Simulation summary

* AlCoRuMn (space group F-43m, No. 216): HSE (remark: doubtful) cell volume V 217.2 Å³, number of atoms in the cell 16
* Mo3CrZrTi (space group R3m, No. 160): GGA-PBEsol cell volume V (hexagonal axes, 18 atoms) 293.7 Å³